Calculated properties

According to DFT-r2SCAN, Rb$_{2}$PuTa$_{2}$O$_{7}$ [I4/mmm, tetragonal] has an energy above the convex hull of 18 meV per atom, a cohesive energy per atom of 6.28 eV/atom, a density of states at the Fermi level of 0.34 per eV per atom, a bare Sommerfeld coefficient of 9.7 mJ/(mol K²), a density ρ of 8.18 g/cm³ and a spin-orbit-corrected formation energy per atom of -2.879 eV/atom.
At the DFT-r2SCAN level, Cu$_{9}$Zn$_{2}$Ga [P4/mmm, tetragonal] shows an energy above the convex hull of 5 meV per atom, a cohesive energy per atom of 3.48 eV/atom, a density of states at the Fermi level of 0.27 per eV per atom, a bare Sommerfeld coefficient of 7.7 mJ/(mol K²) and a density ρ of 8.91 g/cm³.
At the DFT-r2SCAN level, MnNi5Zn6 [Immm] shows an energy above the convex hull of 20 meV per atom, a cohesive energy per atom of 3.17 eV/atom, a density of states at the Fermi level of 0.33 per eV per atom, a bare Sommerfeld coefficient of 9.4 mJ/(mol K²) and a density ρ of 8.57 g/cm³.
At the DFT-PBEsol level, WMoRhPt [Pmmm, orthorhombic] shows a lowest optical-branch frequency at the BZ center (negative for an imaginary mode) of 113.0 1/cm, an isotropically averaged linear thermal expansion coefficient (TEC) at 300 K of 6.901 ppm/K, a thermodynamic Grüneisen parameter γ$_{th}$ at 300 K of 2.381, a constant-pressure heat capacity (Cp) at 300 K of 98.16 J/(mol K) and an entropy at 298.15 K of 136.12 J/(mol K).